First-principles data

Q: What does r2SCAN give for Ca2LaTaN4 (Pmn21) (at 300 K)?
A: The phonon thermal conductivity along the a axis is 10 W/mK, the κ_lat (b axis) is 6.5 W/mK and the lattice thermal conductivity along [001] is 12 W/mK.

Task: estimate the GW (G0W0 from r2SCAN) result for CaCu2O4 (Pmna).
Answer: computed minimum direct band gap 2.43 eV, quasiparticle renormalization factor Z at the VBM 0.65, quasiparticle weight at the conduction band minimum 0.67, computed band gap including spin-orbit coupling 2.32 eV and computed lowest direct bandgap including spin-orbit interaction 2.43 eV

Q: What does HSE06+D3 give for C16H4Cl4N4 (P-1)?
A: The lattice constant a is 5.843 Å, the lattice constant b is 6.147 Å, the cell length c is 10.71 Å, the density ρ is 1.774 g/cm^3, the mean nearest-neighbor separation is 1.314 Å and the minimum distance from Cl to its nearest neighbors is 1.705 Å.

Task: estimate the r2SCAN result for CN4Si2 (Aea2).
Answer: K 108 GPa

Task: estimate the r2SCAN result for BaCaSbF7 (P21/c).
Answer: Ba phonon band center 92 cm^-1, Ca phonon band center 222 cm^-1, Sb phonon band center 158 cm^-1 and F phonon band center 241 cm^-1

Task: estimate the HSE06 result for LaPdRhTi2 (Fmm2).
Answer: computed band gap Eg 0.00 eV

Task: estimate the r2SCAN result for DyCo(CN)6 (P63/mmc).
Answer: occupation n_5d per Dy atom 1.2, occupied Dy 5d band centre relative to the VBM -3.39 eV, occupation n_3d per Co atom 7.6, occupied Co 3d band centre relative to the VBM -1.65 eV, occupation n_2p per C atom 2.4 and occupied C 2p band centre relative to the VBM -2.74 eV

As measured, O5V2 (Pmmn) has an electronic permittivity of 4 and a refractive index of 2.42.
Q: What does PBEsol give for high-pressure δ-O5V2?
A: The lowest ω_opt(Γ) (< 0 if imaginary) is 112.3 cm^-1, the ⟨ε∞⟩ is 9.142 and the directionally averaged long-wavelength refractive index is 3.024.